First-principles data

Cd2 Hg3 S3 Se2 (Imm2, orthorhombic) was studied in HSE12s, where its unit cell volume equals 540.7 Å³ and its number of atoms in the cell equals 20. Nb5 Ta1 (Cmmm, orthorhombic) was studied in TPSS, where its unit cell volume (Z = 2) equals 217.2 Å³.